Computed values

r2SCAN meta-GGA gives Ti$_{5}$CaO$_{11}$ (Pnma) a formation energy of -3.36 eV/atom.
r2SCAN meta-GGA gives Pt$_{2}$Rh$_{6}$Co (C2/m) a formation energy of -0.02 eV/atom.
r2SCAN meta-GGA gives CaCu4Si2 (Cmmm) a formation energy of -0.28 eV/atom.
DFT (PBEsol) predicts that Ti$_{2}$MgCaO$_{6}$ (Pmn2$_{1}$) has a formation energy of -3.13 eV/atom.
r2SCAN meta-GGA gives NbHf$_{2}$C$_{3}$ (Pnma) a formation energy of -0.95 eV/atom.
DFT-LDA gives PdRuAs (F-43m) (remark: doubtful: it includes the strain energy of another functional's geometry) a formation energy of -0.18 eV/atom.
r²SCAN+rVV10 predicts that C$_{17}$H$_{18}$O$_{3}$S (P-1) has a formation energy of -0.13 eV/atom.
r2SCAN meta-GGA gives CrZr$_{10}$Sb$_{5}$ (I422) a formation energy of -0.68 eV/atom.
r²SCAN+rVV10 gives CsSm2CuS4 (Cmcm, No. 63) a formation energy of -1.92 eV/atom.
DFT (PBEsol) gives ordered ScTa$_{0.5}$Nb$_{0.5}$O$_{4}$ (P2) a formation energy of -3.24 eV/atom.
r2SCAN meta-GGA predicts that Sn$_{4}$AuAgNi$_{4}$Pd$_{2}$ (Immm) has a formation energy of -0.12 eV/atom.
r2SCAN meta-GGA gives PtPdAgF$_{6}$ (P4$_{2}$nm) a formation energy of -1.31 eV/atom.
r²SCAN+rVV10 gives letovicite (N$_{3}$H$_{13}$S$_{2}$O$_{8}$) a formation energy of -0.97 eV/atom. Measurements on N3H13S2O8 (C2/c) find a formation enthalpy of -2207 kJ/mol, or -0.8798 eV/atom (298 K).
r2SCAN meta-GGA predicts that Ba3Y2UO9 (P-3m1) has a formation energy of -3.48 eV/atom.
r²SCAN+rVV10 gives CoMnY$_{2}$ (R3m) a formation energy of 0.04 eV/atom.
r²SCAN+rVV10 predicts that GaK$_{3}$Cl$_{6}$ (Cmc2$_{1}$) has a formation energy of -1.91 eV/atom.